DFT results

formula; space group; case; functional; remark; result
beta-lithium hexafluorotitanate(III); -; (010) surface, terminated by 3 Li, with Li₆F₁₂ beneath, from the bulk band edges; r²SCAN+U; -; surface electron affinity χ 2.35 eV
Ge2P2S6; Pc; F on S's site, site 2a at 0.48 0.45 0.28, in the growth that favours it most; r²SCAN+rVV10 with HSE06 band edges; further charges may be stable; defect formation energy at mid-gap 1.01 eV
CuNbF₆; P-31c, trigonal; -; r²SCAN shifted to the HSE06 gap; -; "calculated onset–gap separation (E_onset − E_gap) 0.01 eV; direct absorption onset at α = 10 μm⁻¹ 2.03 eV; direct optical absorption coefficient α at λ = 589 nm 36 per μm; limiting efficiency of a 0.5-micrometre-thick solar cell based on the direct absorption spectrum 21.9 %"
C₄H₅AgN₂; P2₁/c, monoclinic; -; r²SCAN+rVV10 shifted to the HSE06 gap; -; "refractive index n (λ → ∞) 1.85; ε_inf 3.41; optical constant n at 589 nm 1.89; Δn(λ → ∞) 0.183; birefringence at 589 nm 0.193; Vd 28"
Fr₂HgI₄; P2₁/m, monoclinic; -; r²SCAN+rVV10; -; ΔHf -1.17 eV per atom
InSbSe; Cm, monoclinic; free-standing 2D crystal, 1 layer; r²SCAN+D3(BJ); -; ΔHf -0.34 eV per atom
ScIrAl; Cmcm, orthorhombic; -; r2SCAN; -; "shear modulus 62 GPa; Young's modulus E 163 GPa"
Ca2Ti3O8; P63mc; -; r2SCAN; -; "E_above_hull 116 meV atom⁻¹; cohesive energy of the solid 6.46 eV per atom; calculated density 3.53 g/cc"